Calculated properties

Calculations on H at the O position (HO) in Nb0.2857O0.7143 glass with HSE06 (remark: this method failed its lab check; a learned potential made the glass) yield a standard deviation over sites of the transition level above valence band (+1/0) of 0.25 eV and a standard deviation over sites of the transition level above valence band (0/-1) of 0.17 eV.
Calculations on La on Zr's site in amorphous ZrSiO4 with HSE06 (remark: this method failed its lab check; a learned potential made the glass) yield a standard deviation over sites of the transition level above valence band (0/-1) of 0.13 eV.